Simulation summary

Q: What does PET-OMAD-S+D3(BJ) (machine-learned potential) give for 1T-tin diselenide (remark: doubtful: it relaxed to a cell whose proportions differ from the given one's by over 8%)?
A: The unit cell volume (3 atoms) is 70.03 Å³.

Q: What does r2SCAN give for EuNpP2 (space group R-3m)?
A: The unit cell volume (hexagonal axes, 12 atoms) is 296.9 Å³.

Task: estimate the r²SCAN+rVV10 result for VPtS4 (space group C2/m).
Answer: unit cell volume (24 atoms) 441.0 Å³ and volume per atom 18.38 Å³

Q: What does r2SCAN give for Rh4PbAs3 (space group Imm2)?
A: The unit cell volume (16 atoms) is 269.4 Å³.